Simulation summary

Na2PtBr4 (sodium platinum bromide) (I4/mmm, No. 139) | r2SCAN+rVV10 | volume 27.5 Å³/atom
Ca2Pd5Ge2 (calcium palladium germanide) (P4/mmm, No. 123) | r2SCAN | volume 18.0 Å³/atom
Cd31VSe32 (C2/m) | r2SCAN | volume 22.9 Å³/atom
ScHf2N3 (scandium hafnium nitride) (P-3m1, No. 164) | r2SCAN | volume 11.5 Å³/atom
Ba2CuAgO3 (barium copper silver oxide) (Cm, No. 8) | MACE-MPA-0+D3(BJ) (machine-learned potential) | volume 22.2 Å³/atom
Ho7Pt3 (P63mc) | r2SCAN | volume 25.9 Å³/atom
VNO2F6 (Cmmm, No. 65), under 4 GPa | r2SCAN+D3(BJ)-ATM | volume 10.9 Å³/atom
LaCuAuGa2 (I-4m2) | PBEsol+D3(BJ) | volume 18.5 Å³/atom
SrYAgTe2S (Cmcm, No. 63) | r2SCAN+rVV10 | volume 27.5 Å³/atom
K2Cu3SnO6 (potassium copper tin oxide) (P-3m1, No. 164) | r2SCAN+U+rVV10 | volume 14.8 Å³/atom
Cs3PS3 (R3m) | LDA | volume 30.4 Å³/atom
Hf3N2 (hafnium nitride) (R-3c, No. 167) | r2SCAN+rVV10 | volume 13.7 Å³/atom